Ca₂ZrO₄ (Pbam), interstitial calcium by r2SCAN with HSE06 band edges (remark: further charges may be stable) => zero phonon line (hole capture at charge +1) 4.60 eV, relaxation energy (hole capture at charge +1) 0.89 eV, mean phonon energy (hole capture at charge +1) 64 meV, lower bound on the Huang Rhys factor (hole capture at charge +1) 13.9, emission peak if radiative (hole capture at charge +1) 3.71 eV
BaAs₂O₆ (C2/c), arsenic vacancy, Wyckoff position 4e at (0, 0.69, 0.25) by r2SCAN with HSE06 band edges => zero phonon line (hole capture at charge -1) 2.60 eV, relaxation energy (hole capture at charge -1) 1.28 eV, mean phonon energy (hole capture at charge -1) 57 meV, classical barrier to nonradiative capture (hole capture at charge -1) 0.34 eV, emission peak if radiative (hole capture at charge -1) 1.32 eV, emission width at 300 K (hole capture at charge -1) 0.71 eV
α-HfW₂O₈, substitutional chlorine impurity at the oxygen site, Wyckoff position 4a (0.48, 0.48, 0.48) by r2SCAN with HSE06 band edges (remark: further charges may be stable) => zero phonon line (hole capture at charge 0) 3.87 eV, relaxation energy (hole capture at charge 0) 0.83 eV, mean phonon energy (hole capture at charge 0) 97 meV, lower bound on the Huang Rhys factor (hole capture at charge 0) 8.5, classical barrier to nonradiative capture (hole capture at charge 0) 2.79 eV, emission peak if radiative (hole capture at charge 0) 3.04 eV
AlF₃ (Cmcm), interstitial fluorine by r2SCAN with HSE06 band edges => zero phonon line (hole capture at charge -1) 5.78 eV, relaxation energy (hole capture at charge -1) 1.29 eV, mean phonon energy (hole capture at charge -1) 61 meV, lower bound on the Huang Rhys factor (hole capture at charge -1) 21.3, classical barrier to nonradiative capture (hole capture at charge -1) 3.90 eV, emission peak if radiative (hole capture at charge -1) 4.49 eV
YAB (YAl3(BO3)4) (R32), B vacancy, site 9e at 0.56 0 0.5 by r2SCAN with HSE06 band edges (remark: further charges may be stable) => zero phonon line (hole capture at charge -3) 3.75 eV, relaxation energy (hole capture at charge -3) 1.24 eV, mean phonon energy (hole capture at charge -3) 67 meV, lower bound on the Huang Rhys factor (hole capture at charge -3) 18.4, classical barrier to nonradiative capture (hole capture at charge -3) 1.27 eV, emission peak if radiative (hole capture at charge -3) 2.51 eV
diopside-type CaMgGe₂O₆, magnesium vacancy by r2SCAN with HSE06 band edges (remark: further charges may be stable) => zero phonon line (electron capture at charge -1) 2.99 eV, relaxation energy (electron capture at charge -1) 1.15 eV, mean phonon energy (electron capture at charge -1) 64 meV, lower bound on the Huang Rhys factor (electron capture at charge -1) 17.9, classical barrier to nonradiative capture (electron capture at charge -1) 0.73 eV, emission peak if radiative (electron capture at charge -1) 1.84 eV
Mg5ZnO6 (C2/m), Co on Mg's site, site 2a at 0 0 0 by r2SCAN with HSE06 band edges (remark: further charges may be stable) => zero phonon line (hole capture at charge -1) 4.45 eV, relaxation energy (hole capture at charge -1) 1.12 eV, mean phonon energy (hole capture at charge -1) 77 meV, lower bound on the Huang Rhys factor (hole capture at charge -1) 14.6, classical barrier to nonradiative capture (hole capture at charge -1) 2.48 eV, emission peak if radiative (hole capture at charge -1) 3.33 eV
ordered In₀.₅Al₀.₅N (I-42d), substitutional magnesium impurity at the indium site by r2SCAN with HSE06 band edges (remark: further charges may be stable) => zero phonon line (electron capture at charge 0) 1.94 eV, relaxation energy (electron capture at charge 0) 0.58 eV, mean phonon energy (electron capture at charge 0) 61 meV, lower bound on the Huang Rhys factor (electron capture at charge 0) 9.5, classical barrier to nonradiative capture (electron capture at charge 0) 0.81 eV, emission peak if radiative (electron capture at charge 0) 1.37 eV
C₆H₇BrO₃ (P2₁2₁2₁), bromine vacancy by r2SCAN+rVV10 with HSE06 band edges => zero phonon line (hole capture at charge -1) 3.95 eV, relaxation energy (hole capture at charge -1) 0.78 eV, mean phonon energy (hole capture at charge -1) 109 meV, classical barrier to nonradiative capture (hole capture at charge -1) 3.24 eV, emission peak if radiative (hole capture at charge -1) 3.18 eV, emission width at 300 K (hole capture at charge -1) 0.70 eV
orthopyroxene MgGeO₃, substitutional aluminum impurity at the germanium site, Wyckoff 8c, x = 0.19, y = 0.03, z = 0.84 by r2SCAN with HSE06 band edges => zero phonon line (electron capture at charge 0) 3.48 eV
Au3SbS3 (R3c), As on S's site by r2SCAN with HSE06 band edges => zero phonon line (electron capture at charge 0) 1.05 eV, relaxation energy (electron capture at charge 0) 0.24 eV, mean phonon energy (electron capture at charge 0) 14 meV, lower bound on the Huang Rhys factor (electron capture at charge 0) 16.5, classical barrier to nonradiative capture (electron capture at charge 0) 0.69 eV, emission peak if radiative (electron capture at charge 0) 0.81 eV
V2O5 (Pnma), F on O's site, site 4c at 0.29 0.25 0.88 by r2SCAN+rVV10 with HSE06 band edges => zero phonon line (hole capture at charge 0) 2.58 eV, relaxation energy (hole capture at charge 0) 0.38 eV, mean phonon energy (hole capture at charge 0) 83 meV, lower bound on the Huang Rhys factor (hole capture at charge 0) 4.6, classical barrier to nonradiative capture (hole capture at charge 0) 3.20 eV, emission peak if radiative (hole capture at charge 0) 2.20 eV
CuAu-ordered GaAlAs2 (P-4m2), Ga vacancy by DFT-HSE06 (remark: further charges may be stable) => zero phonon line (electron capture at charge -1) 1.03 eV, relaxation energy (electron capture at charge -1) 0.20 eV, mean phonon energy (electron capture at charge -1) 26 meV, emission peak if radiative (electron capture at charge -1) 0.83 eV
SrHfSi₃O₉ (P-6c2), substitutional niobium impurity at the hafnium site by r2SCAN with HSE06 band edges => zero phonon line (hole capture at charge 0) 4.05 eV, relaxation energy (hole capture at charge 0) 1.13 eV, mean phonon energy (hole capture at charge 0) 89 meV, lower bound on the Huang Rhys factor (hole capture at charge 0) 12.7, emission peak if radiative (hole capture at charge 0) 2.91 eV
magnesite (MgCO3) (R-3c), interstitial Mg by r2SCAN with HSE06 band edges (remark: further charges may be stable) => zero phonon line (electron capture at charge +2) 3.91 eV, relaxation energy (electron capture at charge +2) 2.18 eV, mean phonon energy (electron capture at charge +2) 79 meV, lower bound on the Huang Rhys factor (electron capture at charge +2) 27.7, classical barrier to nonradiative capture (electron capture at charge +2) 0.34 eV, emission peak if radiative (electron capture at charge +2) 1.72 eV
SrAl₂GeO₆ (C2/c), substitutional magnesium impurity at the aluminum site by r2SCAN with HSE06 band edges => zero phonon line (electron capture at charge 0) 4.54 eV, relaxation energy (electron capture at charge 0) 1.77 eV, mean phonon energy (electron capture at charge 0) 53 meV, lower bound on the Huang Rhys factor (electron capture at charge 0) 33.5, classical barrier to nonradiative capture (electron capture at charge 0) 1.09 eV, emission peak if radiative (electron capture at charge 0) 2.77 eV
HgCdO2 (C2/m), interstitial Cd by DD-RSH-CAM (remark: further charges may be stable; The perfect crystal gains by a distortion that a defect or a carrier set off in the larger supercell, so it is probably unstable at 0 K, and these numbers are for the undistorted form) => zero phonon line (hole capture at charge +1) 1.90 eV, relaxation energy (hole capture at charge +1) 0.87 eV, mean phonon energy (hole capture at charge +1) 34 meV, classical barrier to nonradiative capture (hole capture at charge +1) 0.30 eV, emission peak if radiative (hole capture at charge +1) 1.03 eV, emission width at 300 K (hole capture at charge +1) 0.53 eV
ordered CdSn₀.₅Si₀.₅As₂ (I-4), substitutional oxygen impurity at the arsenic site by r2SCAN+rVV10 with HSE06 band edges (remark: further charges may be stable) => zero phonon line (electron capture at charge 0) 0.55 eV, relaxation energy (electron capture at charge 0) 0.63 eV, mean phonon energy (electron capture at charge 0) 25 meV, classical barrier to nonradiative capture (electron capture at charge 0) 0.00 eV
Ca2Al2Sn2O9 (Pbcn), O vacancy, site 8d at 0.01 0.23 0.93 by r2SCAN with HSE06 band edges (remark: further charges may be stable) => zero phonon line (hole capture at charge 0) 3.09 eV, relaxation energy (hole capture at charge 0) 1.79 eV, mean phonon energy (hole capture at charge 0) 44 meV, lower bound on the Huang Rhys factor (hole capture at charge 0) 41.0, classical barrier to nonradiative capture (hole capture at charge 0) 0.24 eV, emission peak if radiative (hole capture at charge 0) 1.30 eV
ordered MgSe₀.₅S₀.₅ (R-3m), selenium vacancy by r2SCAN with HSE06 band edges (remark: further charges may be stable) => zero phonon line (hole capture at charge +1) 2.05 eV, relaxation energy (hole capture at charge +1) 0.87 eV, mean phonon energy (hole capture at charge +1) 31 meV, lower bound on the Huang Rhys factor (hole capture at charge +1) 27.6, classical barrier to nonradiative capture (hole capture at charge +1) 0.40 eV, emission peak if radiative (hole capture at charge +1) 1.18 eV
PrOBr (P4/nmm), S on Br's site by r2SCAN+rVV10 with HSE06 band edges => zero phonon line (electron capture at charge 0) 3.67 eV, relaxation energy (electron capture at charge 0) 0.82 eV, mean phonon energy (electron capture at charge 0) 36 meV, emission peak if radiative (electron capture at charge 0) 2.84 eV
ordered Mg₀.₅Cd₀.₅O (R-3m), substitutional nitrogen impurity at the oxygen site by r2SCAN with HSE06 band edges => zero phonon line (hole capture at charge -1) 1.79 eV, relaxation energy (hole capture at charge -1) 0.63 eV, mean phonon energy (hole capture at charge -1) 50 meV, lower bound on the Huang Rhys factor (hole capture at charge -1) 12.7, classical barrier to nonradiative capture (hole capture at charge -1) 0.53 eV, emission peak if radiative (hole capture at charge -1) 1.16 eV
Ba₃HfF₁₀ (Cmcm), substitutional sulfur impurity at the fluorine site, at (x, y, z) = (0.16, 0.6, 0.25), Wyckoff 8g by r2SCAN with HSE06 band edges (remark: further charges may be stable) => zero phonon line (electron capture at charge 0) 4.52 eV, relaxation energy (electron capture at charge 0) 1.37 eV, mean phonon energy (electron capture at charge 0) 40 meV, lower bound on the Huang Rhys factor (electron capture at charge 0) 34.4, emission peak if radiative (electron capture at charge 0) 3.15 eV
Au₂O₃ (Fdd2), interstitial oxygen by r2SCAN with HSE06 band edges => zero phonon line (electron capture at charge +1) 2.14 eV, relaxation energy (electron capture at charge +1) 0.75 eV, mean phonon energy (electron capture at charge +1) 25 meV, lower bound on the Huang Rhys factor (electron capture at charge +1) 29.9, classical barrier to nonradiative capture (electron capture at charge +1) 0.64 eV, emission peak if radiative (electron capture at charge +1) 1.39 eV
RuAsTe (P2₁/c), ruthenium vacancy by r2SCAN with HSE06 band edges (remark: further charges may be stable) => zero phonon line (electron capture at charge 0) 0.83 eV, relaxation energy (electron capture at charge 0) 0.08 eV, emission peak if radiative (electron capture at charge 0) 0.75 eV, emission width at 300 K (electron capture at charge 0) 0.16 eV
ZnAl₂O₄ spinel, substitutional magnesium impurity at the aluminum site by r2SCAN with HSE06 band edges (remark: further charges may be stable) => zero phonon line (electron capture at charge 0) 4.92 eV, relaxation energy (electron capture at charge 0) 0.88 eV, mean phonon energy (electron capture at charge 0) 74 meV, lower bound on the Huang Rhys factor (electron capture at charge 0) 11.8, classical barrier to nonradiative capture (electron capture at charge 0) 4.66 eV, emission peak if radiative (electron capture at charge 0) 4.04 eV
CsAsSe₂ (Pbca), substitutional fluorine impurity at the selenium site, Wyckoff 8c, x = 0.14, y = 0.03, z = 0.42 by r2SCAN+rVV10 with HSE06 band edges => zero phonon line (electron capture at charge 0) 0.79 eV, relaxation energy (electron capture at charge 0) 0.32 eV, mean phonon energy (electron capture at charge 0) 20 meV, lower bound on the Huang Rhys factor (electron capture at charge 0) 15.7, classical barrier to nonradiative capture (electron capture at charge 0) 0.18 eV, emission peak if radiative (electron capture at charge 0) 0.47 eV
LiAlTe2 (I-42d), Al on Li's site by r2SCAN+rVV10 with HSE06 band edges => zero phonon line (hole capture at charge +1) 1.75 eV, relaxation energy (hole capture at charge +1) 0.54 eV, mean phonon energy (hole capture at charge +1) 21 meV, lower bound on the Huang Rhys factor (hole capture at charge +1) 25.1, classical barrier to nonradiative capture (hole capture at charge +1) 0.68 eV, emission peak if radiative (hole capture at charge +1) 1.21 eV
K₂AgSb₃O₉ (Pn-3), silver vacancy by r2SCAN with HSE06 band edges (remark: further charges may be stable) => zero phonon line (electron capture at charge 0) 1.70 eV, relaxation energy (electron capture at charge 0) 0.94 eV, mean phonon energy (electron capture at charge 0) 53 meV, lower bound on the Huang Rhys factor (electron capture at charge 0) 17.8, classical barrier to nonradiative capture (electron capture at charge 0) 0.15 eV, emission peak if radiative (electron capture at charge 0) 0.76 eV
InPS₄ (I-4), substitutional arsenic impurity at the sulfur site by r2SCAN with HSE06 band edges => zero phonon line (hole capture at charge -1) 1.91 eV, relaxation energy (hole capture at charge -1) 0.40 eV, mean phonon energy (hole capture at charge -1) 39 meV, lower bound on the Huang Rhys factor (hole capture at charge -1) 10.2, classical barrier to nonradiative capture (hole capture at charge -1) 1.39 eV, emission peak if radiative (hole capture at charge -1) 1.50 eV
Ag₄P₂S₇ (C2/c), substitutional fluorine impurity at the sulfur site, crystallographic site 8f, atomic coordinates (0.0, 0.37, 0.6) by r2SCAN with HSE06 band edges => zero phonon line (electron capture at charge 0) 1.55 eV, relaxation energy (electron capture at charge 0) 0.90 eV, mean phonon energy (electron capture at charge 0) 25 meV, classical barrier to nonradiative capture (electron capture at charge 0) 0.12 eV, emission peak if radiative (electron capture at charge 0) 0.65 eV, emission width at 300 K (electron capture at charge 0) 0.53 eV
delafossite CuScO2 (R-3m), interstitial O by r2SCAN with HSE06 band edges => zero phonon line (electron capture at charge 0) 1.85 eV, relaxation energy (electron capture at charge 0) 0.36 eV, emission peak if radiative (electron capture at charge 0) 1.49 eV, emission width at 300 K (electron capture at charge 0) 0.37 eV